First-principles data

Task: estimate the r²SCAN+rVV10 result for the (110) surface of Hf5Te4 in I4/m.
Answer: E_surf 0.7 J/m^2